Computed values

## Pd2GeSi in P21
DFT (PBEsol) results
lattice constant a: 4.951 Å
lattice constant b: 4.705 Å
lattice constant c: 5.155 Å
density: 8.725 g/cm³
mean distance to the nearest neighbour: 2.480 Å
β of the conventional cell: 96.37 °

## K2AgAu in Pmma, No. 51
r2SCAN+rVV10 results
density: 4.88 g/cm³
energy above competing phases: 77 meV/atom
cohesive energy: 2.28 eV/atom
states at Fermi level: 0.19 per eV per atom

## ordered CuIn0.5Ga0.5Te2 in I-4, No. 82
HSE06+SOC results
undoped Seebeck coefficient (a, 600 K): -484 μV/K
undoped Seebeck coefficient (a, 900 K): -280 μV/K
undoped Seebeck coefficient (c, 600 K): -406 μV/K
undoped Seebeck coefficient (c, 900 K): -171 μV/K

## cadmium metaarsenate (10-11)/yttrium oxyfluoride (0001) stack
r2SCAN+rVV10 results
work of separation: 0.77 J/m²
shortest distance across: 1.96 Å
interface dipole: 0.62 eV

## HfFeNiSi2 in I-4m2, No. 119
DFT (PBEsol) results
bulk modulus: 199 GPa

## V2OF5 in P1
r2SCAN+U results
energy above hull: 0.0 meV/atom
density: 3.51 g/cm³

## ordered RbAl0.25Ga0.75Si0.5Ge0.5 in Imm2, No. 44
WC results
remark: doubtful: the gap is so narrow that the bands may be crossed or inverted
theoretical band gap: 0.13 eV

## NbAu4 in I4/m, (100) surface, 9.6 Å film
MS-PBEl results
density of states within about 0.2 eV of the Fermi level: 0.613 states/eV per atom